First-principles data

r2SCAN gives magnesium scandium sulfide (MgSc2S4) [C2/m] a volume of the unit cell (Z = 2) of 286.7 Å³. PBE gives LaZrOs4 [P6_3mc] a cell volume of 218.6 Å³, a number of formula units Z of 2 and a volume per atom of 18.22 Å³. r2SCAN predicts that PdTl2F6 [P-3m1] has a unit-cell volume (9 atoms) of 143.2 Å³ and a volume per atom of 15.91 Å³. HSE06 gives tetragonal calcium titanium oxide a unit cell volume (Z = 4) of 222.9 Å³.